DFT results

Q: What does DFT (LDA) give for MgCu3In2 (P-3m1)?
A: The density of states within about 0.2 eV of the Fermi energy is 0.279 states/eV per atom.

Q: What does DFT (r2SCAN) give for KZnP (P6_3/mmc) (at 600 K)?
A: The cubic-to-harmonic force ratio in percent at classical thermal displacements is 28, the four-phonon scattering as a percentage of all scattering of heat-carrying phonons is 31 and the coherences' conductivity κ_C as a percentage of total lattice thermal conductivity is 4.